SrRh₂F₁₁ in No. 140 / DFT-HSE06 / calculated minimum direct band gap: 0.54 eV
PdVTe4 in Cm / r2SCAN+rVV10 / elastic constant C11: 45.3 GPa / elastic constant C12: 31.6 GPa / elastic constant C13: 21.1 GPa / elastic constant C22: 97.3 GPa / elastic constant C23: 24.2 GPa / elastic constant C33: 77.0 GPa
CuMgScSe₃ in No. 63 / DFT-r2SCAN / average vibrational frequency of the copper atoms: 127 cm^-1 / average vibrational frequency of the magnesium atoms: 138 cm^-1 / average vibrational frequency of the scandium atoms: 180 cm^-1 / average vibrational frequency of the selenium atoms: 136 cm^-1
Ce₂BiH₃ in No. 12 / DFT-r2SCAN / Vzz at the Bi nucleus: 12.9 ×10²¹ V/m² / EFG asymmetry (Bi): 0.16 / magnitude of the Bi quadrupole coupling constant: 132 MHz / frequency of the uppermost Bi NQR line: 21.9 MHz
hexagonal plutonium(III) hydride in No. 194, (101̄0) facet, outermost layer a half layer of H, subsurface PuH₂, from the bulk band edges / DFT-r2SCAN / E_vac − E_CBM: 3.80 eV
CsO₄Br in No. 141 / DFT (LDA) / calculated energy gap: 2.60 eV
Ti₂Pd₉Al in No. 123, Al-site Pb (Pb_Al), substitution level 1/4 / mBEEF / DOS within ~0.4 eV of EF: 0.431 states/eV per atom
Sc2O3, Cl migration by the interstitial mechanism, bixbyite, charge +1 / RPA+ on r2SCAN's orbitals (remark: this method missed its lab check) / Em (3D): 1.87 eV
CsSnI₃ (caesium tin iodide) in No. 62 / r2SCAN+rVV10 shifted to the HSE06 gap / calculated absorption edge offset above Eg: 0.06 eV / E_onset (direct absorption, α = 10/μm): 1.96 eV / absorption coefficient at 589 nm from direct transitions: 13 per μm / limiting efficiency of a 0.5-micrometre-thick solar cell based on the direct absorption spectrum: 30.0 %
MnRe3Ga4Si4 in I4mm / GAM / lowest q = 0 optical phonon frequency ν_opt (minus sign if imaginary): 132.6 cm^-1
tetragonal calcium hydride bromide (001)/cubic germanium (110) stack, fit 2 / r2SCAN+rVV10 with HSE06 band edges / VBM of CaHBr relative to Ge: -2.86 eV / CBM of CaHBr relative to Ge: 1.62 eV
LiPa2Br11 in Ibam / r2SCAN+rVV10 / E_hull: 80 meV atom⁻¹ / E_coh: 3.78 eV atom⁻¹ / volumetric mass density: 4.07 g/cc / heat of formation with spin-orbit effects included: -1.528 eV atom⁻¹